DFT (r2SCAN) gives La4CoPdSn8 (Cm, monoclinic) a density of states within about 0.4 eV of the Fermi level of 0.526 states/eV per atom.
r²SCAN+rVV10 gives Cs4MnS4 (P4_2/nmc, tetragonal) a hole mass (in the ab plane) of 1.6 m_e and a hole mass (along c) of 4.3 m_e.
r²SCAN+U gives Cs2ZnV3F12 (R-3m, rhombohedral) a site moments (V) of 1.78 μB.
r²SCAN+rVV10 predicts that KB5O7(OH)2·H2O (P2_1/c, monoclinic) has an electron mass within layers of 0.58 m_e, an electron density of states mass of 0.57 m_e, an effective density of conduction states at 300 K of 1.1e+19 per cm³, a distance to the next conduction band of 0.71 eV, a hole mass of 17 m_e and a hole mass within layers of 14 m_e.
hybrid DFT (HSE06) predicts that Mg2Hg2SSe3 (R3m) has a calculated smallest direct gap of 0.941 eV.
DFT (r2SCAN) predicts that Ag3(AsF6)Br2 (C2/m, monoclinic) has an energy above hull of 0.0 meV/atom, a cohesive energy of 3.16 eV/atom and a density of 5.14 g/cm³.
hybrid DFT (HSE06) predicts that the (100) surface of NiS2 (Pnnm) (9.0 Å film) has a work function of 5.27 eV.
DFT (r2SCAN) gives Ni2CrWO8 (P2, monoclinic) a volume of 10.0 Å³/atom.
r²SCAN+U shifted to the HSE06 gap gives K3V(PO4)2 (P-3m1, trigonal) an onset of direct absorption at 1 per μm of 3.34 eV, a calculated onset above band gap of 0.29 eV, an onset of direct absorption at 10 per μm of 4.55 eV, a direct absorption at 589 nm of 0.00 per μm and an efficiency of an ideal solar cell 0.5 μm thick by direct absorption of 1.1 %.
DFT (r2SCAN) predicts that Ta2VW5 (I4/mmm, tetragonal) has a volume of 16.0 Å³/atom.
HSE06 + SOC gives the Ge–In0.25Al0.75As0.375P0.625 heterointerface on a (110) Ge substrate (remark: this method failed a lab check: barrier for electrons) an electron barrier from the first layer into the second of 0.007 eV.
DFT (r2SCAN) predicts that PrFe2Ge2 (I4/mmm, tetragonal) has an interband ε2 (0.5 eV) of 29, an interband ε2 (0.75 eV) of 25, an interband ε2 (1 eV) of 28, an interband ε2 (1.25 eV) of 28, an interband ε2 (1.5 eV) of 21 and an interband ε2 (2 eV) of 13.